According to DFT-PBEsol, Cd2MgSeTe2 (Cm) has a volume of the unit cell (Z = 2) of 379.6 Å³ and a volume per atom of 31.63 Å³.
According to DFT (LDA), Sn2SeTe (R-3m) has a volume of the unit cell (hexagonal axes) of 336.0 Å³, a number of formula units Z of 3 and a volume per atom of 28.00 Å³.
According to SevenNet-l3i5 (machine-learned potential), TeO₂ (tellurium(IV) oxide) (Fdd2, #43) has a volume of the unit cell of 398.8 Å³, a number of formula units Z of 8 and a volume per atom of 16.62 Å³.
At the r2SCANh level, tetragonal Ba₂CoSi₂O₇ shows a volume of the unit cell of 365.0 Å³ and a number of formula units Z of 2.
At the PET-MAD-S 1.6 (machine-learned potential) level, CdGeBi₂ (I4̄2d, #122) shows a volume of the unit cell of 559.7 Å³ and a number of atoms in the cell of 16.
At the DFT-PBEsol level, half-Heusler TiPtGe (F-43m) shows a volume of the unit cell (12 atoms) of 207.5 Å³.
According to hybrid DFT (HSE06), Ag₃CuF₆ (I4/m, #87) has a volume of the unit cell of 283.8 Å³ and a number of atoms in the cell of 20.
According to PET-OMAD-S (machine-learned potential), ZrIn₂Ga (I4/mmm, #139) has a volume of the unit cell of 161.1 Å³ and a number of formula units Z of 2.
According to DFT-PBEsol, beta-tritin tetranitride has a volume of the unit cell of 232.0 Å³ and a number of formula units Z of 2.
According to DFT (r2SCAN), NbReSi (P-62m) has a volume of the unit cell (Z = 3) of 133.7 Å³.
At the DFT (r2SCAN) level, LiIn₂SbS₂ (I4̄m2, #119) shows a volume of the unit cell of 317.6 Å³ and a number of formula units Z of 2.
At the DFT (r2SCAN) level, ordered InAs₀.₅Sb₀.₅ (I4̄2d, #122) shows a volume of the unit cell (16 atoms) of 507.3 Å³ and a volume per atom of 31.70 Å³.
According to DFT-PBEsol, PtNiGe (P6₃/mmc, #194) has a volume of the unit cell of 79.29 Å³ and a number of atoms in the cell of 6.
At the DFT-PBEsol level, Pd₂AuSn (Fm3̄m, #225) shows a volume of the unit cell of 263.5 Å³, a number of atoms in the cell of 16 and a volume per atom of 16.47 Å³.
According to PBE+D3(BJ), W₂MoReS₈ (Pm, #6) has a volume of the unit cell (Z = 1) of 211.8 Å³.
According to r2SCAN+U, KNa2CrF6 (Fm-3m) has a volume of the unit cell of 643.6 Å³ and a number of atoms in the cell of 40.
At the PET-OMat-S (machine-learned potential) level, Cd4Bi (P-3m1) shows a volume of the unit cell of 127.8 Å³, a number of formula units Z of 1 and a volume per atom of 25.57 Å³.
According to r2SCAN+D4, Ga₂SeS (P6̄m2, #187) has a volume of the unit cell of 184.9 Å³ and a number of formula units Z of 2.
At the optB86b-vdW level, LiPd5As (P4/mmm) shows a volume of the unit cell of 107.8 Å³, a number of formula units Z of 1 and a volume per atom of 15.40 Å³.
At the DFT-PBE level, Be₁₂Ti (I4/mmm, #139) shows a volume of the unit cell (Z = 2) of 225.1 Å³ and a volume per atom of 8.656 Å³.
At the DFT (r2SCAN) level, Ga₂ZrO₃ (Pc, #7) shows a volume of the unit cell of 660.0 Å³ and a number of atoms in the cell of 48.
According to DFT-PBEsol, V₂SiP₂S₂ (P6̄m2, #187) has a volume of the unit cell (Z = 1) of 111.8 Å³ and a volume per atom of 15.98 Å³.
At the DFT (r2SCAN) level, RuPt₇ (Fm3̄m, #225) shows a volume of the unit cell (Z = 4) of 485.8 Å³.
According to EAM (force field), Pd₅Au₃ (Cmmm, #65) has a volume of the unit cell of 248.9 Å³ and a number of atoms in the cell of 16.
According to SevenNet-0 (machine-learned potential), D022 zirconium trialuminide has a volume of the unit cell (Z = 2) of 141.5 Å³.
At the SOGGA level, Hg₄CdSe₂Te₃ (Imm2, #44) shows a volume of the unit cell of 634.7 Å³ and a number of formula units Z of 2.
According to DFT-PBEsol, Ba₂NiPdO₆ (R3, #146) has a volume of the unit cell (hexagonal axes) of 435.5 Å³ and a number of formula units Z of 3.
At the r2SCAN+D4 level, Bi₂CdSe₂S₂ (R3̄m, #166) shows a volume of the unit cell (hexagonal axes, Z = 3) of 543.3 Å³.
At the hybrid DFT (HSE06) level, TaNbSi₃As (Cm, #8) shows a volume of the unit cell of 199.0 Å³ and a number of formula units Z of 2.
According to DFT-PBEsol, ordered Cd₀.₆Zn₀.₄S₀.₆Se₀.₄ (R3m, #160) has a volume of the unit cell (hexagonal axes, 30 atoms) of 714.4 Å³.
At the DFT (r2SCAN) level, Cu₃VSe₂S₂ (Cmm2, #35) shows a volume of the unit cell (16 atoms) of 328.2 Å³.
At the PET-OMAD-S (machine-learned potential) level, CaHCl (calcium hydride chloride) (P6₃/mmc, #194) shows a volume of the unit cell of 98.69 Å³, a number of atoms in the cell of 6 and a volume per atom of 16.45 Å³.